Calculated properties

r²SCAN predicts that NiPdB (Fdd2) has an ω$_{p}$ of 3.57 eV, a root mean square (RMS) electron velocity on the Fermi surface of 3.61 ×10⁵ m/s, a product of electrical resistivity ρ and carrier mean free path λ of 15.5 ×10⁻¹⁶ Ω m², an ω$_{p}$,min of 3.27 eV, a largest principal plasma frequency of 4.04 eV and a best-axis ρλ of 13.6 ×10⁻¹⁶ Ω m².

r²SCAN gives ZrTaAu (P4/nmm) an ω$_{p}$ of 4.30 eV, a root mean square (RMS) electron velocity on the Fermi surface of 4.09 ×10⁵ m/s, a product of electrical resistivity ρ and carrier mean free path λ of 11.4 ×10⁻¹⁶ Ω m², an ω$_{p}$,min of 3.28 eV, a largest principal plasma frequency of 4.73 eV and a best-axis ρλ of 9.31 ×10⁻¹⁶ Ω m².